crystal; space group; case; functional; Cu diffusion activation energy E_a (defect-free crystal, universal MLIP MD) [eV]
TlCuRh2Se4; R3m; element: Cu, temperature: 600, vacancies: 0; PET-MAD, by classical dynamics; 0.43